derived from displacements and Berry phases for the dielectric response (r2SCAN) predicts that Gd5Sc3O12 (space group P1, triclinic) has a mean frequency of the polar vibrations of 296 cm⁻¹.